Computed values

CsHoK2O8P2 (P-3m1) was studied in DFT (r2SCAN) (remark: 4f levels left out), where its theoretical energy gap equals 5.81 eV. Within DFT (r2SCAN), InSe3Y (Cmc21) is found to have a r2SCAN electron-phonon coupling constant λ at a doping of 0.05 electrons per atom of 0.64, a r2SCAN logarithmically averaged phonon energy ħω_log with 0.05 added electrons per atom of 8.4 meV, a r2SCAN-based critical temperature for superconductivity in anisotropic theory under n-type doping of 0.05 electrons per atom of 2.5 K and a Tc at 0.05 e/atom electron doping (r2SCAN) of 2.4 K. F6Ge2Sn (C2/c) was studied in r²SCAN+rVV10, where its second-order elastic constant C11 equals 27.0 GPa, its second-order elastic constant C12 equals 20.4 GPa, its second-order elastic constant C13 equals -0.1 GPa, its second-order elastic constant C22 equals 28.8 GPa, its second-order elastic constant C23 equals 8.2 GPa and its second-order elastic constant C33 equals 38.0 GPa. Within DFT (r2SCAN), BaBiCuF7 (P4/nmm) is found to have a largest atom-resolved magnetic moment of 0.76 Bohr magnetons, a μ0M of 0.00 T and an energy by which FM order is favored over the best competing order of -1 meV per magnetic atom.